ZrIn₃Y₃Se₈ [R3̄m], electrons in the conduction band
functional: HSE06+SOC
Seebeck coefficient (1e+18 cm⁻³ doping, 600 K): -338 μV/K
Seebeck coefficient (1e+19 cm⁻³ doping, 600 K): -382 μV/K
Seebeck coefficient (1e+20 cm⁻³ doping, 600 K): -192 μV/K
Seebeck coefficient (1e+21 cm⁻³ doping, 600 K): -73 μV/K

AgCaSi [Imm2]
functional: DFT-r2SCAN
density: 4.75 g/cm^3
cohesive energy of the solid: 3.65 eV/atom
DOS at the Fermi level: 0.258 per eV per atom

TiO [Pm]
functional: r2SCAN+U
average QTAIM charge of Ti: 1.41 e
average QTAIM charge of O: -1.41 e

NaInSi2O6 [C2/c], holes
functional: r2SCAN+SOC
Seebeck coefficient (1e+18 cm⁻³ doping, 300 K): 692 μV/K
Seebeck coefficient (1e+19 cm⁻³ doping, 300 K): 494 μV/K
Seebeck coefficient (1e+20 cm⁻³ doping, 300 K): 298 μV/K
Seebeck coefficient (1e+21 cm⁻³ doping, 300 K): 117 μV/K